At the r2SCAN+rVV10 level, monoclinic C2H12Cl6N6Sn (space group C2/c) shows a closest N–H contact distance of 1.01 Å, a closest C–N contact distance of 1.33 Å, a closest H–Cl contact distance of 2.38 Å and a closest Sn–Cl contact distance of 2.45 Å.
According to r2SCAN+rVV10, tetragonal Cs2MgGeTe4 (space group I-42m) has a closest Ge–Te contact distance of 2.62 Å, a closest Mg–Te contact distance of 2.84 Å and a smallest cesium–cesium separation d_min of 3.65 Å.
At the r2SCAN+rVV10 level, BaAtF (space group P4/nmm) shows a closest Ba–F contact distance of 2.68 Å and a closest Ba–At contact distance of 3.65 Å.
According to r2SCAN meta-GGA, monoclinic MgPd8As2 (magnesium palladium arsenide) (space group Cm) has a closest Pd–As contact distance of 2.47 Å and a closest Mg–Pd contact distance of 2.67 Å.
At the r2SCAN meta-GGA level, glaserite-type K3Na(SeO4)2 (space group P-3m1) shows a closest Se–O contact distance of 1.63 Å, a closest Na–O contact distance of 2.35 Å and a closest K–O contact distance of 2.56 Å.
At the r2SCAN meta-GGA level, tetragonal intermetallic FeNi15Zn4 (space group P4/mmm) shows a closest Fe–Ni contact distance of 2.47 Å, a smallest nickel–nickel separation d_min of 2.47 Å and a closest Ni–Zn contact distance of 2.49 Å.
At the r2SCAN meta-GGA level, Sr2Pt4GaSn3 (space group P-4m2) shows a closest Pt–Ga contact distance of 2.64 Å, a closest Pt–Sn contact distance of 2.64 Å and a closest Sr–Sn contact distance of 3.49 Å.
According to r2SCAN meta-GGA, Ru3Se8 (space group R-3) has a smallest selenium–selenium separation d_min of 2.40 Å and a closest Ru–Se contact distance of 2.46 Å.
At the r2SCAN meta-GGA level, Ba8Au2P (space group C2/m) shows a closest Ba–P contact distance of 3.11 Å and a closest Ba–Au contact distance of 3.24 Å.
According to r2SCAN+rVV10, monoclinic Sr3Ca2YTe6 (strontium calcium yttrium telluride) (space group C2/m) has a closest Y–Te contact distance of 3.12 Å, a closest Ca–Te contact distance of 3.16 Å and a closest Sr–Te contact distance of 3.27 Å.
At the r2SCAN meta-GGA level, orthorhombic intermetallic La2RhPtIn4 (space group Amm2) shows a closest La–Rh contact distance of 2.79 Å, a closest Pt–In contact distance of 2.80 Å, a closest Rh–In contact distance of 2.82 Å and a closest La–Pt contact distance of 2.98 Å.
At the r2SCAN+rVV10 level, rhombohedral Ti3IrS8 (titanium iridium sulfide) (space group R-3m) shows a closest Ir–S contact distance of 2.40 Å and a closest Ti–S contact distance of 2.41 Å.